DFT results

Compound  Symmetry  System  Theory  Result  measured
FeSi2  Cmce  at 300 K  DFT (r2SCAN)  κph ∥ a 27 W/(m·K); κL along b 27 W/(m·K); lattice thermal conductivity along the c axis 27 W/(m·K)  thermal conductivity = 11.5 W/(m K) (293 K), thermal conductivity = 4 W/(m K) (300 K)
Mo3W4Ta2  P4/nmm  -  DFT (r2SCAN)  mass density 15.81 g cm⁻³; formation energy ΔEcp relative to the most competing phases -2 meV atom⁻¹; cohesive energy of the solid 7.30 eV per atom; D(EF) 0.30 per eV per atom  -